DFT results

Crystal; Space group; Theory; Least direct gap by evGW0 [eV]
monoclinic Cs₄WS₅; P2₁; evGW0 from r2SCAN; 2.56